CsEuVS$_4$ [P2$_1$/m] by r2SCAN+rVV10 → on-site magnetic moment m_Eu 6.68 μ_B, on-site magnetic moment m_V 0.23 μ_B
SrCu3Sn4O12 [Im-3] by r2SCAN → on-site magnetic moment m_Cu 0.68 μ_B, on-site magnetic moment m_O 0.08 μ_B
FeCr2Te4 [C2/m] by r2SCAN → on-site magnetic moment m_Fe 3.23 μ_B, on-site magnetic moment m_Cr 3.28 μ_B
BiNpCl$_6$ [R-3] by r2SCAN+rVV10 → on-site magnetic moment m_Np 3.67 μ_B
BiNpPuO2 [Cmcm] by r2SCAN → on-site magnetic moment m_Bi -0.12 μ_B, on-site magnetic moment m_Np 3.21 μ_B, on-site magnetic moment m_Pu 4.29 μ_B, on-site magnetic moment m_O -0.05 μ_B
HfRhIrAl [F-43m] by r2SCAN → on-site magnetic moment m_Rh 0.23 μ_B, on-site magnetic moment m_Ir 0.12 μ_B
Ti$_2$MnRu [P4/mmm] by r2SCAN → on-site magnetic moment m_Ti -0.48 μ_B, on-site magnetic moment m_Mn 1.76 μ_B, on-site magnetic moment m_Ru 0.20 μ_B
cubic Heusler Ni$_2$MnGa by r2SCAN → on-site magnetic moment m_Ni 0.56 μ_B, on-site magnetic moment m_Mn 3.65 μ_B, on-site magnetic moment m_Ga -0.03 μ_B [experiment: ordered moment = 0.24 μB (L2_1, for Ni, extrapolated to 0 K by fit, polarised neutron scattering), ordered moment = 2.74 μB (L2_1, for Mn, extrapolated to 0 K by fit, polarised neutron scattering)]
Rb$_2$NiFeS$_4$ [Fddd] by r2SCAN+rVV10 → on-site magnetic moment m_Ni -1.13 μ_B, on-site magnetic moment m_Fe 3.11 μ_B
V$_5$Cr$_6$Al [Immm] by r2SCAN → on-site magnetic moment m_Al -0.04 μ_B
Ba$_3$SrPt$_2$O$_9$ [P-3m1] by r2SCAN → on-site magnetic moment m_Pt 0.34 μ_B
CaPuBr$_6$ [R-3] by r2SCAN+rVV10 → on-site magnetic moment m_Pu 4.03 μ_B, on-site magnetic moment m_Br -0.04 μ_B